Simulation summary

Compound; Symmetry; System; Functional; Remark; Result
C₁₂H₁₄O₆; P2₁/c; -; HSE06 hybrid DFT; -; "calculated Eg^dir 3.21 eV; bandgap calculated with spin–orbit coupling (SOC) 3.17 eV"
Cs2Na2ZrTe4; C222; -; r2SCAN+rVV10; -; "Vzz(Cs) 4.31 ×10²¹ V/m²; quadrupole asymmetry parameter for cesium 0.66; unsigned quadrupole coupling constant (QCC) of Cs 0.358 MHz; highest NQR transition frequency for Cs 0.073 MHz; Vzz(Zr) -1.79 ×10²¹ V/m²; quadrupole asymmetry parameter for zirconium 0.00"
(001) Ti₃B₂ surface; P4/mbm; 2 Ti termination above TiB₂; r2SCAN meta-GGA; -; vacuum work function 3.9 eV
amorphous hafnium silicon zirconium aluminum oxide (Hf₀.₄₈Si₀.₂₅Zr₀.₁₇Al₀.₁O₁.₉₅); -; -; r2SCAN+rVV10; a learned potential made the glass; volumetric mass density 6.25 g/cc
(100) BaNbRhAs₂ surface; I4̄m2; 8.2 Å thin film; r2SCAN+SOC; -; vacuum work function 3.8 eV
Sr₄Cu₂Zn₃; C2/m; -; r2SCAN meta-GGA; -; "R at λ = 450 nm 56 %; R at λ = 550 nm 60 %; R at λ = 633 nm 66 %; R at λ = 650 nm 67 %"
Cs₃SrMg₂H₉; P3̄m1; -; r2SCAN meta-GGA; -; "ΔE_hull 47 meV atom⁻¹; cohesive energy per atom 2.24 eV per atom; crystal density 3.50 g/cc"
ZrMo2O6; P21/c; -; r2SCAN meta-GGA; -; "crystal density 6.05 g/cc; energy relative to competing phases 27 meV atom⁻¹; cohesive energy per atom 6.40 eV per atom; electronic DOS g(EF) 0.11 per eV per atom"